First-principles data

## AgInZn4 (F-43m, no. 216), Ga_Zn center, substituted fraction x = 1/16
r²SCAN results
remark: doubtful
density of electronic states g(E) within roughly 0.4 eV on either side of the Fermi level: 0.282 states/eV per atom

## Ag2F6Ir (P-31m, no. 162), neutral O_i center, supercell size: 27 atoms
r²SCAN+rVV10 results
density of electronic states g(E) within roughly 0.4 eV on either side of the Fermi level: 0.403 states/eV per atom
spin polarization around the Fermi energy: -27.20 %
total spin moment ms of the cell: 4.391 Bohr magnetons
highest spin magnetic moment among all atomic sites: 0.695 Bohr magnetons

## Bi3CoMn3Ru5 (Imm2, no. 44)
r²SCAN results
density of electronic states g(E) within roughly 0.4 eV on either side of the Fermi level: 0.492 states/eV per atom
spin polarization around the Fermi energy: 65.44 %
ω_max(Γ) of the simulation cell: 220.5 1/cm
highest spin magnetic moment among all atomic sites: 3.909 Bohr magnetons
mixing energy relative to MnRu2Bi and MnCo2Bi in the Fm-3m structure: 0.569 meV per atom

## Cd6SSe2Te3 (C2, no. 5)
TASK results
density of electronic states g(E) within roughly 0.4 eV on either side of the Fermi level: 0.103 states/eV per atom

## CuNbZn2 (Cmmm, no. 65)
LDA results
density of electronic states g(E) within roughly 0.4 eV on either side of the Fermi level: 0.417 states/eV per atom

## F6NbV (I4/mmm, no. 139), uniaxial ε_[110] = +1%, ε⊥ = 0
PBEsol results
density of electronic states g(E) within roughly 0.4 eV on either side of the Fermi level: 0.518 states/eV per atom
ω_max(Γ) of the simulation cell: 543.2 1/cm
highest spin magnetic moment among all atomic sites: 1.998 Bohr magnetons
strain energy: 1.198 meV per atom
tension-positive uniaxial stress: 2.378 GPa

## InOSc2Zr (P4/mmm, no. 123)
r²SCAN+rVV10 results
density of electronic states g(E) within roughly 0.4 eV on either side of the Fermi level: 0.698 states/eV per atom

## Al5As6In (P-31m, no. 162), -3% [1-100] uniaxial strain
HSE03 results
density of electronic states g(E) within roughly 0.4 eV on either side of the Fermi level: 0.241 states/eV per atom
strain energy: 5.190 meV per atom
tension-positive uniaxial stress: -2.792 GPa

## Pd2Se2Y7 (Imm2, no. 44), neutral v_Y center (next to 2 Pd and 2 Se), supercell size: 33 atoms
r²SCAN+D3(BJ) results
density of electronic states g(E) within roughly 0.4 eV on either side of the Fermi level: 0.825 states/eV per atom

## pyrite-type SiP2 (Pa-3)
PBEsol results
density of electronic states g(E) within roughly 0.4 eV on either side of the Fermi level: 0.130 states/eV per atom

## BiCdSbZn2 (P3m1, no. 156), (3+3) SL
HSE06 results
density of electronic states g(E) within roughly 0.4 eV on either side of the Fermi level: 0.224 states/eV per atom

## Zr2Ti3NbN6 (Pm), neutral Ti vacancy (site 3 of 3), 24-atom cell
WC results
density of electronic states g(E) within roughly 0.4 eV on either side of the Fermi level: 0.352 states/eV per atom

## Ta4AlB10 (P6/mmm), Nb substituting for Ta (site 1 of 2), 25% Nb
LDA results
density of electronic states g(E) within roughly 0.4 eV on either side of the Fermi level: 0.261 states/eV per atom

## RuV7 (Im-3m, no. 229)
r²SCAN-L results
density of electronic states g(E) within roughly 0.4 eV on either side of the Fermi level: 1.345 states/eV per atom

## Al3Cu3Ti2 (Pmmm, no. 47)
r²SCAN+D3(BJ)-ATM results
density of electronic states g(E) within roughly 0.4 eV on either side of the Fermi level: 0.679 states/eV per atom

## AlFe14Si (P4/mmm, no. 123), neutral v_Fe center (site 4 of 5), supercell size: 32 atoms
r²SCAN results
density of electronic states g(E) within roughly 0.4 eV on either side of the Fermi level: 0.589 states/eV per atom
spin polarization around the Fermi energy: -41.58 %
total spin moment ms of the cell: 69.17 Bohr magnetons
highest spin magnetic moment among all atomic sites: 2.877 Bohr magnetons

## Ag2SnBiTe4 (P2/m)
r²SCAN-L results
density of electronic states g(E) within roughly 0.4 eV on either side of the Fermi level: 0.292 states/eV per atom

## Cu4NbRh (F-43m, no. 216), Ir_Rh center, substituted fraction x = 1/4
r²SCAN results
density of electronic states g(E) within roughly 0.4 eV on either side of the Fermi level: 0.358 states/eV per atom

## Cs2F5Zn (P4/mmm, no. 123)
LDA results
density of electronic states g(E) within roughly 0.4 eV on either side of the Fermi level: 0.528 states/eV per atom

## NiP3Sn2 (Cm, no. 8)
SCAN results
density of electronic states g(E) within roughly 0.4 eV on either side of the Fermi level: 0.273 states/eV per atom

## Cd4GdLa3Pd8 (R-3m, no. 166)
PBEsol results
density of electronic states g(E) within roughly 0.4 eV on either side of the Fermi level: 0.532 states/eV per atom
spin polarization around the Fermi energy: -8.75 %
highest spin magnetic moment among all atomic sites: 6.816 Bohr magnetons

## MgCu2O3 (Pmmn), +4.5% shear strain between [100] and [001]
SCAN results
density of electronic states g(E) within roughly 0.4 eV on either side of the Fermi level: 0.348 states/eV per atom

## AgAl3Ge2La3 (P31m, no. 157), neutral Ge_i center, supercell size: 27 atoms
r²SCAN+SOC results
density of electronic states g(E) within roughly 0.4 eV on either side of the Fermi level: 0.404 states/eV per atom

## InIr7 (Fm-3m, no. 225), neutral v_Ir center (next to 12 Ir), supercell size: 32 atoms
HISS results
density of electronic states g(E) within roughly 0.4 eV on either side of the Fermi level: 0.448 states/eV per atom